{"compound": "dwornikite (NiSO₄·H₂O)", "method": "vdW-DF3-opt2", "conventional cell volume (36 atoms) [Å³]": 339.1}
{"compound": "HfAuIn", "space_group": "F-43m", "method": "r2SCAN", "conventional cell volume (12 atoms) [Å³]": 264.6}
{"compound": "As4 O8 Zr7", "space_group": "No. 2", "method": "r2SCAN", "conventional cell volume [Å³]": 318.9, "number of atoms in the cell": 19}
{"compound": "Cd1 F6 Zr1", "space_group": "No. 163", "method": "SevenNet-l3i5 (machine-learned potential)", "conventional cell volume (Z = 2) [Å³]": 282.7}
{"compound": "Mn3 Nb2 V1", "space_group": "No. 123", "method": "MACE-MPA-0 (machine-learned potential)", "conventional cell volume [Å³]": 82.02, "number of formula units Z": 1}
{"compound": "Ba2 Hf1 O6 Zr1", "space_group": "No. 225", "method": "PBEsol", "conventional cell volume [Å³]": 577.7, "number of formula units Z": 4}
{"compound": "NaAuCl2", "space_group": "C2/m", "method": "HSE06+D3", "conventional cell volume (8 atoms) [Å³]": 198.5, "volume per atom [Å³]": 24.81}
{"compound": "Al2 Ca2 N4 Sr1", "space_group": "No. 52", "method": "r2SCAN", "conventional cell volume (Z = 4) [Å³]": 519.1}
{"compound": "Ru1 Te2 Th3", "space_group": "No. 123", "method": "r2SCAN+rVV10", "conventional cell volume [Å³]": 158.9, "number of atoms in the cell": 6}
{"compound": "Ge3Si7", "space_group": "Imm2", "method": "PBE", "conventional cell volume [Å³]": 428.8, "number of atoms in the cell": 20}
{"compound": "Al2 C1 Ge1 Zn1", "space_group": "No. 156", "method": "PBE", "remark": "doubtful", "conventional cell volume [Å³]": 86.26, "number of formula units Z": 1}
{"compound": "Ge2 Mo1 Si2 Ti1", "space_group": "No. 5", "method": "PBEsol", "conventional cell volume [Å³]": 172.3, "number of atoms in the cell": 12, "volume per atom [Å³]": 14.36}
{"compound": "Ca1 O6 Sr1 Ti1 Zr1", "space_group": "No. 216", "method": "MACE-MPA-0 (machine-learned potential)", "conventional cell volume [Å³]": 529.8, "number of formula units Z": 4, "volume per atom [Å³]": 13.25}
{"compound": "Ag3 S2 Tl1", "space_group": "No. 164", "method": "HSEsol", "conventional cell volume [Å³]": 150.3, "number of atoms in the cell": 6}
{"compound": "Mo2Ga5", "space_group": "P4/mbm", "method": "PET-OMat-S (machine-learned potential)", "conventional cell volume (Z = 2) [Å³]": 228.2}
{"compound": "Al1 Co1 Ni1 O4", "space_group": "No. 122", "method": "r2SCAN", "conventional cell volume (Z = 16) [Å³]": 1035}
{"compound": "Al1 In3 Sb2 Te6", "space_group": "No. 12", "method": "SevenNet-0 (machine-learned potential)", "conventional cell volume (24 atoms) [Å³]": 777.5}
{"compound": "Hg1 S1 Te3 Zn3", "space_group": "No. 160", "method": "Stillinger-Weber (force field)", "conventional cell volume (hexagonal axes) [Å³]": 650.4, "number of atoms in the cell": 24, "volume per atom [Å³]": 27.10}
{"compound": "F6 K2 Rh1 Tl1", "space_group": "No. 146", "method": "r2SCAN", "conventional cell volume (hexagonal axes, Z = 3) [Å³]": 515.7}
{"compound": "La1 Mg2 Sc1", "space_group": "No. 123", "method": "r2SCAN", "conventional cell volume (Z = 1) [Å³]": 109.0}
{"compound": "Ga1 Si1 Te4 Tl1", "space_group": "No. 82", "method": "r2SCAN", "conventional cell volume (Z = 2) [Å³]": 500.9, "volume per atom [Å³]": 35.78}
{"compound": "Cr3 Mn1 O8", "space_group": "No. 36", "method": "r2SCAN+U", "conventional cell volume [Å³]": 499.2, "number of atoms in the cell": 48}
{"compound": "Ag1 Ge1 Nd3 Se7", "space_group": "No. 173", "method": "r2SCAN", "conventional cell volume (Z = 2) [Å³]": 609.1}
{"compound": "Co1 Ga2 Se4", "space_group": "No. 121", "method": "HISS", "conventional cell volume [Å³]": 334.2, "number of formula units Z": 2}
{"compound": "F3 I1 Pd1 Rb2", "space_group": "No. 38", "method": "HSE06", "conventional cell volume (14 atoms) [Å³]": 343.8}
{"compound": "Ag1 Au2 La8", "space_group": "No. 12", "method": "PET-MAD-S 1.6 (machine-learned potential)", "conventional cell volume (Z = 2) [Å³]": 685.0}
{"compound": "Ba1 In2 Sr1 Zn2", "space_group": "No. 164", "method": "HSE12", "conventional cell volume (6 atoms) [Å³]": 176.2}
{"compound": "C2 Ti1 V2", "space_group": "No. 166", "method": "BEEF-vdW", "conventional cell volume (hexagonal axes) [Å³]": 160.2, "number of formula units Z": 3}
{"compound": "N1 O1 Zr3", "space_group": "No. 148", "method": "r2SCAN", "conventional cell volume (hexagonal axes, 30 atoms) [Å³]": 432.6}
{"compound": "Cu", "method": "r2SCAN", "conventional cell volume (4 atoms) [Å³]": 45.93}
{"compound": "LaNiRuGe2", "space_group": "I-4m2", "method": "r2SCAN+rVV10", "conventional cell volume (Z = 2) [Å³]": 178.8}
{"compound": "C3 Nb1 Ta1 Ti1", "space_group": "No. 107", "method": "MACE-MPA-0 (machine-learned potential)", "conventional cell volume [Å³]": 131.2, "number of formula units Z": 2}